rhombohedral Na3Ag3MnCl8 (R-3m) by r2SCAN+U => electron mass (in the ab plane) 0.39 m_e, electron mass (along c) 0.44 m_e
AgCuCdSiSe4 (I-4), electrons by HSE06+SOC => Seebeck coefficient at 900 K (doping 1e+18 per cm³) -391 μV/K, Seebeck coefficient at 900 K (doping 1e+19 per cm³) -204 μV/K, Seebeck coefficient at 900 K (doping 1e+20 per cm³) -76 μV/K